Simulation summary

Task: estimate the r2SCAN result for Dy<sub>3</sub>Cu<sub>4</sub>Ge<sub>4</sub> [#71].
Answer: ħΩ_p 3.2 eV, ⟨v_F²⟩^(1/2) 0.63 ×10⁶ m/s, ħω_ln 14 meV, ħω̄_2 16 meV, λ⟨ω²⟩ 48 meV² and energy below which phonons contribute 50% of the EPC constant λ 14 meV

Task: estimate the r2SCAN+U result for CaNiP4O12 [C2/c] (at a temperature of 300 K).
Answer: frequency ω at which the normalized cumulative κ<sub>L</sub> reaches 50% 51 1/cm

Q: What does HSE06 give for C7H5BrO2 [P21/c]?
A: The calculated direct band gap is 3.26 eV and the calculated electronic band gap E<sub>g</sub> with SOC included is 3.19 eV.

Task: estimate the r2SCAN result for Ba2PdAg [P21/m].
Answer: Fermi-level density of states 0.61 per eV per atom